Computed values

Crystal  Symmetry  Theory  Result
YPd6Cu5  Cmmm  r2SCAN meta-GGA  maximum ρλ over the transport axes 21.6 ×10⁻¹⁶ Ω m²
SrNi2As2  I4/mmm  r2SCAN meta-GGA  maximum ρλ over the transport axes 22.1 ×10⁻¹⁶ Ω m²
BaAuIn2Sn  I4mm  r2SCAN meta-GGA  maximum ρλ over the transport axes 37.5 ×10⁻¹⁶ Ω m²
MnPd3Zn12  P4/mmm  r2SCAN meta-GGA  maximum ρλ over the transport axes 12.6 ×10⁻¹⁶ Ω m²; current spin polarization 44 %
Ag6Au2Zn  C2/m  r2SCAN meta-GGA  maximum ρλ over the transport axes 11.8 ×10⁻¹⁶ Ω m²
Ni2AgGa  P4/mmm  r2SCAN meta-GGA  maximum ρλ over the transport axes 26.0 ×10⁻¹⁶ Ω m²
Ca2Ni2Sn  C2/c  r2SCAN meta-GGA  maximum ρλ over the transport axes 27.9 ×10⁻¹⁶ Ω m²
Sr3Au2Bi2  C2/m  r²SCAN+rVV10  maximum ρλ over the transport axes 87.0 ×10⁻¹⁶ Ω m²
Zn3GaAl3  P63/m  r2SCAN meta-GGA  maximum ρλ over the transport axes 7.47 ×10⁻¹⁶ Ω m²
La6PtP2S3  C2/m  r²SCAN+rVV10  maximum ρλ over the transport axes 47.8 ×10⁻¹⁶ Ω m²; current spin polarization 2 %
LaCH  C2/m  r2SCAN meta-GGA  maximum ρλ over the transport axes 46.2 ×10⁻¹⁶ Ω m²
Hf2Ir3Pt3  Pmmm  r2SCAN meta-GGA  maximum ρλ over the transport axes 15.8 ×10⁻¹⁶ Ω m²
Sc2NiCuGa4  Amm2  r2SCAN meta-GGA  maximum ρλ over the transport axes 40.2 ×10⁻¹⁶ Ω m²
In  Fmmm  r2SCAN meta-GGA  maximum ρλ over the transport axes 8.51 ×10⁻¹⁶ Ω m²
Sc10Sn3As3  P-62m  r2SCAN meta-GGA  maximum ρλ over the transport axes 34.7 ×10⁻¹⁶ Ω m²
Ba7PtAu4  Cm  r2SCAN meta-GGA  maximum ρλ over the transport axes 54.9 ×10⁻¹⁶ Ω m²
Sc6Ni5Zn  Cmmm  r2SCAN meta-GGA  maximum ρλ over the transport axes 9.92 ×10⁻¹⁶ Ω m²
Y3PTe2  C2/m  r²SCAN+rVV10  maximum ρλ over the transport axes 39.5 ×10⁻¹⁶ Ω m²
C14 Laves phase DyMg2  P63/mmc  r2SCAN meta-GGA  maximum ρλ over the transport axes 18.4 ×10⁻¹⁶ Ω m²
VMn2Co3  Cmmm  r2SCAN meta-GGA  maximum ρλ over the transport axes 27.1 ×10⁻¹⁶ Ω m²; current spin polarization 64 %
Ni3AuGe6  R-3m  r2SCAN meta-GGA  maximum ρλ over the transport axes 27.9 ×10⁻¹⁶ Ω m²
La2CuHfS5  Cmc21  r2SCAN meta-GGA  maximum ρλ over the transport axes 655 ×10⁻¹⁶ Ω m²
Y5Sn11  Immm  r2SCAN meta-GGA  maximum ρλ over the transport axes 48.6 ×10⁻¹⁶ Ω m²
Ca2Cu7In12  P-3  r2SCAN meta-GGA  maximum ρλ over the transport axes 22.1 ×10⁻¹⁶ Ω m²